Computed values

DFT (PBEsol) run on YPd2Si in P6_3/mmc, no. 194, neutral interstitial yttrium, supercell of 32 atoms finished: density of electronic states g(E) within roughly 0.4 eV on either side of the Fermi level = 0.512 states/eV per atom
DFT (r2SCAN) run on Nb4TaAlMo2 in P4/mmm, no. 123 finished: density of electronic states g(E) within roughly 0.4 eV on either side of the Fermi level = 0.745 states/eV per atom
LDA (VWN) run on NbNi2 in Immm, no. 71 finished: density of electronic states g(E) within roughly 0.4 eV on either side of the Fermi level = 0.750 states/eV per atom
HSE03 run on Ti2MoWGe4Si4 in C222 finished: density of electronic states g(E) within roughly 0.4 eV on either side of the Fermi level = 0.268 states/eV per atom, maximum zone-centre phonon frequency ω_max of the modelled cell = 407.8 cm⁻¹
HSE06+D3(BJ) run on NbSn3S2Se6 in P3m1 finished: density of electronic states g(E) within roughly 0.4 eV on either side of the Fermi level = 0.318 states/eV per atom
vdW-DF2 run on Ti2FeCoSb2 in I-42d, no. 122 finished: density of electronic states g(E) within roughly 0.4 eV on either side of the Fermi level = 0.734 states/eV per atom, DOS spin polarization near E_F = -43.47 %, highest spin magnetic moment among all atomic sites = 1.282 μ_B
DFT (PBEsol) run on La3TiSb5 in P63/mcm, -3% uniaxial strain along [11-20] (remark: doubtful) finished: density of electronic states g(E) within roughly 0.4 eV on either side of the Fermi level = 0.447 states/eV per atom, energy relative to the unstrained structure = 7.290 meV per atom
hybrid DFT (HSE06) run on Ba3Al5 in P6_3/mmc, no. 194, neutral aluminum vacancy (10-fold site), supercell of 32 atoms finished: density of electronic states g(E) within roughly 0.4 eV on either side of the Fermi level = 0.375 states/eV per atom
DFT (r2SCAN) run on ScZr3Rh12 in P4/mmm, no. 123, tungsten substituting for zirconium (site 2 of 2), substitution level 1/6 finished: density of electronic states g(E) within roughly 0.4 eV on either side of the Fermi level = 0.803 states/eV per atom
BEEF-vdW run on Ta4Zr in P-1, no. 2 finished: density of electronic states g(E) within roughly 0.4 eV on either side of the Fermi level = 1.415 states/eV per atom
DFT (PBEsol) run on NbMoW6 in Pmmm, 1 + 1 superlattice finished: density of electronic states g(E) within roughly 0.4 eV on either side of the Fermi level = 0.462 states/eV per atom, Voigt–Reuss–Hill shear modulus = 138.4 GPa, VRH Young's modulus = 359.6 GPa, Poisson's ratio (Voigt–Reuss–Hill average) = 0.299, longitudinal acoustic velocity (polycrystalline average) = 5.338 km/s, shear sound speed (polycrystalline) = 2.859 km/s
DFT (PBEsol) run on Ba2CuWO6 in I4/mmm, no. 139, neutral barium vacancy, supercell of 30 atoms (remark: doubtful: the moment doesn't fit the electron count, so bands are partly filled on this k-mesh) finished: density of electronic states g(E) within roughly 0.4 eV on either side of the Fermi level = 0.444 states/eV per atom, DOS spin polarization near E_F = -1.82 %, net spin magnetisation per cell = 0.516 μ_B, highest spin magnetic moment among all atomic sites = 0.210 μ_B
DFT (r2SCAN) run on Hg3Mn3Se4Te2 in P3m1, no. 156 (remark: not the ground state) finished: density of electronic states g(E) within roughly 0.4 eV on either side of the Fermi level = 0.049 states/eV per atom, DOS spin polarization near E_F = 60.98 %, highest spin magnetic moment among all atomic sites = 4.526 μ_B
r²SCAN+rVV10 run on La3SnO3 in P-1, no. 2, selenium substituting for oxygen (site 3 of 3), substitution level 1/12 (remark: doubtful) finished: density of electronic states g(E) within roughly 0.4 eV on either side of the Fermi level = 0.213 states/eV per atom
DFT (PBEsol) run on ZrTiAs in I4/mmm, no. 139 finished: density of electronic states g(E) within roughly 0.4 eV on either side of the Fermi level = 0.602 states/eV per atom, Voigt–Reuss–Hill shear modulus = 77.18 GPa, VRH Young's modulus = 197.4 GPa, c11 = 216.2 GPa, c12 = 132.8 GPa, c13 = 90.87 GPa
DFT (PBEsol) run on AlB6N4P3 in R3m, Si substituting for P (site 2 of 3), 16.7% Si (remark: doubtful: the cell isn't fully relaxed) finished: density of electronic states g(E) within roughly 0.4 eV on either side of the Fermi level = 0.073 states/eV per atom